InAl2Ga2P3As2 [Cm] by DFT (LDA) (remark: doubtful: it includes the strain energy of another functional's geometry) → mixing enthalpy with respect to Imm2 InAl4P3As2 and Imm2 InGa4P3As2 2.649 meV/atom